Calculated properties

YbPdGe (space group Imm2) / r²SCAN / mean Bader charge (Yb): 1.46 e / mean Bader charge (Pd): -0.94 e / mean Bader charge (Ge): -0.51 e